Zr3Mo (space group P4/mmm) by DFT-r2SCAN -> cell volume per atom 20.9 Å^3/atom
Al2AuIr2FeTi2 (space group No. 115) by r2SCAN + spin-orbit coupling -> anisotropy constant K 0.98 MJ/m³, anisotropy energy E_ani 0.71 meV per magnetic atom
Sc-Co-Cu compound Sc6Co5Cu (space group No. 71) by DFT-r2SCAN -> per-atom electron population of the occupied Sc(3d) states 2.0, normalized first moment of the occupied Sc 3d projected density of states about EF -1.80 eV, per-atom electron population of the occupied Co(3d) states 7.9, normalized first moment of the occupied Co 3d projected density of states about EF -1.82 eV, per-atom electron population of the occupied Cu(3d) states 9.7, normalized first moment of the occupied Cu 3d projected density of states about EF -3.49 eV
POFCl2 (space group No. 14) by evGW0@PBEsol -> computed bandgap 9.21 eV